First-principles data

C8H4Br6 [C2/c] was studied in r2SCAN+rVV10, where its E_above_hull equals 214 meV atom⁻¹, its E_coh per atom equals 4.34 eV per atom and its D_calc equals 3.14 g/cm3.
Ba2Mg3Ag [R-3m] was studied in r2SCAN, where its shear elastic modulus equals 10.1 GPa, its E-modulus equals 26.8 GPa, its Poisson ratio equals 0.32, its D_calc equals 3.97 g/cm3, its K equals 25.1 GPa and its universal elastic anisotropy (AU) equals 0.27.
Within r2SCAN+rVV10, body-centered cubic W(110) covered by rhombohedral LaAlO3(10-14) (distorted by relaxation) (remark: an idealized interface; this method failed its lab check) is found to have a frozen-ion inverse interfacial capacitance of -0.7 m²/F and an additional equivalent oxide thickness (EOT) with clamped ions of -0.3 Å.
The (001) surface of MgCd3Te4 [Amm2] (ending in half a plane of MgCd over 2 Te, from the bulk band edges) was studied in HSE06, where its surface ionization potential (IP) equals 6.2 eV.
Within r2SCAN+rVV10, Ac1 Eu1 S2 [P4/mmm] is found to have a Eu 5d electron count per atom (filled states) of 1.5, a Eu 4f electron count per atom (filled states) of 6.9, a centre of gravity of the occupied Eu 4f states with respect to the Fermi energy of -0.67 eV, an Ac 6d electron count per atom (filled states) of 2.1, an Ac 5f electron count per atom (filled states) of 0.4 and a centre of gravity of the occupied Ac 5f states with respect to the Fermi energy of -4.11 eV.
Within r2SCAN + spin-orbit coupling, CsHSO4 [P21/m] is found to have a valence-band spin-splitting energy of 0.00 meV, a coefficient α of the SOC-induced valence-band spin splitting of 0.00 eV Å, a conduction-electron spin splitting of 0.00 meV and a CB spin-splitting coefficient α of 0.00 eV Å.
ordered Cd0.75Zn0.25Te0.5Se0.5 [Pm] (ordered, space group P1, 58% unlike pairs) was studied in Stillinger-Weber (force field), where its polycrystalline shear wave velocity equals 2.107 km s⁻¹ and its θD^el equals 226.9 K.
Within r2SCAN+rVV10, Cs2BiHgI6 [Fm-3m] is found to have a B0 of 21 GPa.
Cd1 In1 Sb1 Se1 [R3m] was studied in HSE06 (remark: doubtful: it includes the strain energy of another functional's geometry), where its formation energy from the elements equals -0.5 eV per atom.
Within r2SCAN, silver gallium oxide (AgGaO2) [Pna21] is found to have a D_calc of 6.39 g/cm3, a decomposition energy ΔEd (compound minus competing phases) of 89 meV atom⁻¹ and an E_coh per atom of 4.18 eV per atom.
Within LDA, rocksalt quicklime ((110) in-plane biaxial strain of -2%) is found to have a ΔE vs. the undeformed cell of 9.086 meV atom⁻¹ and a mean in-plane normal stress in the tension-positive convention of -5.688 GPa.
ordered Mg0.5Hg0.5Te [R3m] was studied in r2SCAN + spin-orbit coupling (remark: The undoped crystal's own electrons and holes change the coefficient by 10 μV/K or more up to 10¹⁸ per cm³ at 600 K and up to 10¹⁹ at 900 K, and the second set's often at heavier doping and lower temperature too. Those values, of which some even have their sign reversed, hang on the gap, and on giving electrons and holes the same relaxation time. r2SCAN usually makes a gap too narrow. HSE06 gives these bands a gap of 0.74 eV), where its intrinsic carrier density at 300 K equals 5.9e+14 cm⁻³, its intrinsic carrier density at 600 K equals 1.2e+17 cm⁻³ and its intrinsic carrier density at 900 K equals 1e+18 cm⁻³.
Within HSE06, Au1 Ir2 Mg3 Y3 (10-10) [P-62m] (19.1 Å thick film) (remark: doubtful: it includes the strain energy of another functional's geometry) is found to have a surface energy per unit area of 1.2 J m-2.
Within r2SCAN, Al2 As2 O7 Sr1 [R32] is found to have a shear elastic modulus of 27.5 GPa, an E-modulus of 73.3 GPa, a Poisson ratio of 0.33, a D_calc of 3.63 g/cm3, a K of 70.3 GPa and a universal elastic anisotropy (AU) of 1.5.
Hole-type charge carriers in Ca1 Sb1 Sr1 [I4/mmm] was studied in r2SCAN + spin-orbit coupling (remark: The undoped crystal's own electrons and holes change the coefficient by 10 μV/K or more up to 10¹⁸ per cm³ at 300 K, up to 10²⁰ at 600 K and up to 10²¹ at 900 K, and the second set's often at heavier doping and lower temperature too. Those values, of which some even have their sign reversed, hang on the gap, and on giving electrons and holes the same relaxation time. r2SCAN usually makes a gap too narrow), where its maximum S²σ/τ at 300 K equals 12 ×10¹⁰ W/(m K² s) and its maximum S²σ/τ at 600 K equals 16 ×10¹⁰ W/(m K² s).
Within r2SCAN with HSE06 band edges, Zn on Pd's site in Sr2ZnPdO5 [Cmc21] (in equilibrium with the phases into which the crystal would decompose) (remark: further charges may be stable) is found to have a ΔHf (EF = E_VBM + Eg/2) of 1.78 eV.
Within r2SCAN, As1 Ce1 N1 Zn1 [R-3m] is found to have a m* of holes parallel to the (001) plane of 0.67 m_e and a hole effective mass along the c axis of 6.8 m_e.
γ-sodium molybdate was studied in r2SCAN, where its average net Bader charge per Na atom equals 0.90 e, its average net Bader charge per Mo atom equals 2.67 e and its average net Bader charge per O atom equals -1.12 e.
Mn1 Pd9 Zr2 [P4/mmm] was studied in r2SCAN, where its theoretical band gap equals 0.0 eV.
C14H10Br2CuN4 [P21/c] was studied in r2SCAN+rVV10, where its V/N equals 11 Å³/atom.
Within HSE06, Cd1 Hg5 S6 [P31m] is found to have a theoretical band gap of 0.7 eV.
Within r2SCAN+U, Ba3 Co1 O9 Pu2 [P-3m1] is found to have an E_above_hull of 0.0 meV atom⁻¹, a D_calc of 7.99 g/cm3 and an E_form (SOC) of -3.042 eV per atom.
Fe1 H2 Ti2 [I4/mmm] was studied in HISS, where its V/N equals 9 Å³/atom.
Within HSE06, Sr2ScRuO6 [Fm-3m] (remark: not the ground state) is found to have a formation energy from the elements of -2.6 eV per atom.